{"formula": "HgCdS2", "sg": "Pna21", "case": "(010) surface, ending in HgCdS2 over HgCdS2, from the bulk band edges", "xc": "hybrid DFT (HSE06)", "surface electron affinity [eV]": 4.9}